{"formula": "rhombohedral Cd₄HgSeTe₄", "sg": "#160", "xc": "Stillinger-Weber (force field)", "isotropic shear modulus μ (Hill approximation) [GPa]": 20.21, "VRH Young's modulus [GPa]": 52.67, "elastic modulus C11 [GPa]": 73.79, "elastic modulus C12 [GPa]": 31.21, "elastic modulus C13 [GPa]": 28.60, "elastic modulus C33 [GPa]": 76.83}
{"formula": "orthorhombic TaW₃Nb₂", "sg": "#35", "xc": "PET-MAD-S 1.6 (machine-learned potential)", "isotropic shear modulus μ (Hill approximation) [GPa]": 67.67, "VRH Young's modulus [GPa]": 178.3, "VRH Poisson's ratio": 0.318, "isotropic aggregate VP [km s⁻¹]": 4.116, "transverse wave speed cT in a polycrystalline solid [km s⁻¹]": 2.127, "Debye temperature from elastic wave velocities [K]": 275.8}